Calculated properties

formula & symmetry & theory & result \\
\hline
YMn4Ga2Ge2 & I4/mmm, no. 139 & r2SCAN+rVV10 & unit-cell volume (Z = 2) 287.8 Å³; volume per atom 15.99 Å³ \\
triclinic Rb$_{2}$AgPSe$_{4}$ & P$\bar{1}$ & r2SCAN+rVV10 & unit-cell volume 479.2 Å³; number of formula units Z 2 \\
RbMg4P2Bi & R-3m & PBEsol & unit-cell volume (hexagonal axes) 638.5 Å³; number of atoms in the cell 24 \\
tetragonal ZrVGe & I4/mmm & r2SCAN & unit-cell volume 202.6 Å³; number of formula units Z 4 \\
tetragonal diplatinum silicide & - & r2SCAN-L & unit-cell volume 94.62 Å³; number of formula units Z 2; volume per atom 15.77 Å³ \\
cubic strontium fluoride & Fm$\bar{3}$m & PBEsol & unit-cell volume (Z = 4) 191.8 Å³ \\
tetragonal TaRhCoHg & I$\bar{4}$m2 & PBEsol & unit-cell volume (Z = 2) 118.7 Å³; volume per atom 14.83 Å³ \\
tetragonal Ta$_{5}$Ge$_{3}$ & I4/mcm & PBE0 & unit-cell volume 526.4 Å³; number of formula units Z 4 \\